rhombohedral ZrSrN2 (R-3m, #166) by PBEsol → unit cell volume (hexagonal axes) 170.8 Å³, number of atoms in the cell 12, volume per atom 14.23 Å³